Simulation summary

r2SCAN+U run on Mg0.75Mn0.25V2O4 (I41/a), randomly substituted solid solution finished: mixing energy = 1.1 meV/atom, interaction parameter = 0.041 eV per shared site, density = 4.35 g/cm³, volume above Vegard's law = 0.0 %
r2SCAN meta-GGA run on Rb3Cd2SbO6 (C2/m) finished: volume = 15.7 Å³/atom
r2SCAN meta-GGA run on Mg5Au4Bi (P4/mmm) finished: shear modulus = 13.3 GPa, Young's modulus = 37.7 GPa, Poisson ratio = 0.41, density = 9.60 g/cm³, hydrostatic bulk modulus = 73.6 GPa, universal anisotropy index = 3.0
r2SCAN+rVV10 with HSE06 band edges run on BaNbO3(100) [Pm-3m]/SiC2N4(100) [Pn-3m] interface (remark: this method failed a lab check: a barrier's change between two metals on one substrate) finished: electron barrier = 1.29 eV, hole barrier = 4.27 eV
r2SCAN meta-GGA run on Co3GaAl2 (P4/mmm) finished: shear modulus = 124 GPa, Young's modulus = 301 GPa, Poisson ratio = 0.22, density = 7.24 g/cm³, hydrostatic bulk modulus = 176 GPa, universal anisotropy index = 0.25
r2SCAN meta-GGA run on Sr2SiO4 (P21/m) finished: hole mass (along b) = 1.9 m_e, hole mass (at 2° from a) = 2.8 m_e, hole mass (at 2° from the normal to the ab plane) = 9.9 m_e
r2SCAN+rVV10 run on TeO2(110) [P41212]/La2O3(0001) [P-3m1] junction finished: work of separation = 0.70 J/m², shortest distance across = 2.03 Å, interface dipole = 0.34 eV
r2SCAN with HSE06 band edges run on Sr2PO3N (Pnma), Li_{Sr}, direct coordinates 0.16 0.25 0.58, Wyckoff symbol 4c (remark: further charges may be stable) finished: zero phonon line (electron capture at charge 0) = 3.98 eV, relaxation energy (electron capture at charge 0) = 1.26 eV, emission peak if radiative (electron capture at charge 0) = 2.72 eV, emission width at 300 K (electron capture at charge 0) = 0.75 eV